Q: What does r2SCAN+rVV10 give for Ba₃Sb (barium antimonide) [#62]?
A: The cohesive energy is 3.17 eV/atom, the density is 4.57 g/cm³ and the formation energy with spin-orbit coupling is -0.803 eV/atom.